Simulation summary

Q: What does rev-vdW-DF2 give for Pt3PdTe8 in R-3m (on the lattice of Pt3PdSe8)?
A: The density of states N(E) averaged over approximately E$_{F}$ ± 0.4 eV is 0.431 states/eV per atom.

Task: estimate the r2SCAN result for CsNi(CN)$_{2}$Br in I4/mmm, tetragonal.
Answer: rms vibrational amplitude of cesium along a single axis at T = 298 K 0.241 Å, rms vibrational amplitude of nickel along a single axis at T = 298 K 0.115 Å, rms vibrational amplitude of carbon along a single axis at T = 298 K 0.125 Å, rms vibrational amplitude of nitrogen along a single axis at T = 298 K 0.141 Å and rms vibrational amplitude of bromine along a single axis at T = 298 K 0.150 Å

Q: What does r2SCAN+U give for NiIn$_{3}$V$_{4}$O$_{16}$ in C2/m, monoclinic (remark: the magnetic order is undecided)?
A: The total magnetic moment per atom is 0.0 μ_B/atom.

Task: estimate the TM result for Cd2Ge3 in C2/m.
Answer: density of states N(E) averaged over approximately E$_{F}$ ± 0.2 eV 0.439 states/eV per atom